DFT results

We ran r2SCAN+rVV10 on Tl2SnCl4F2 (C2/m) and found that its total magnetization per formula unit is 0.00 μB.

When monoclinic CsNbAs2O8 (C2/m, #12) is calculated with r2SCAN+rVV10, the total magnetization per formula unit is 0.00 μB.

When triclinic Zr5AuBa24O36 (P1, #1) is calculated with r2SCAN0 (remark: the magnetic order is undecided), the total magnetization per formula unit is 1.00 μB.

We ran r2SCAN meta-GGA on cubic Ni4Mn3CaO12 (Im-3, #204) and found that its total magnetization per formula unit is 15.0 μB.

We ran r2SCAN meta-GGA on MnPtSi (Pnma) and found that its total magnetization per formula unit is 3.52 μB.

When hexagonal Zn3BN3 (P6_3/m, #176) is calculated with r2SCAN meta-GGA, the total magnetization per formula unit is 0.00 μB.

When cubic TaAlEu2O6 (Fm-3m, #225) is calculated with HSE06 hybrid DFT, the total magnetization per formula unit is 14.0 μB.

We ran r2SCAN+U+rVV10 on CsNiRuBr6 (P312) and found that its total magnetization per formula unit is 0.00 μB.

When CeCuSn (P63/mmc) is calculated with DFT (PBEsol), the total magnetization per formula unit is 0.93 μB.

We ran r2SCAN+rVV10 on CaF2 (Pnma) and found that its total magnetization per formula unit is 0.00 μB.

When rocksalt MnS is calculated with DFT-LDA (remark: not the ground state), the total magnetization per formula unit is 3.40 μB.

When rhombohedral In4Pd10Mn5Sb (R-3m, #166) is calculated with DFT (PBE), the total magnetization per formula unit is 21.26 μB.